First-principles data

## tetragonal Na4TeO5 (space group I4/m, no. 87)
r²SCAN results
ρ: 3.97 g/cc
cohesive energy: 3.71 eV atom⁻¹

## Ruddlesden-Popper Mn2Sr3O7
r2SCAN+U results
m* of holes parallel to the (001) plane: 3.2 m₀
effective mass of holes in the c direction: 2.1 m₀

## tetragonal MgAs2 (space group I4122, no. 98)
rSCAN results
average electron effective mass: 0.16 m₀

## hexagonal LaBr3 (space group P63/m), at 600 K
r2SCAN+rVV10 results
cutoff frequency for 50% of the phonon heat transport in 100 nm grains: 46 cm^-1
cutoff frequency for 90% of the phonon heat transport in 100 nm grains: 119 cm^-1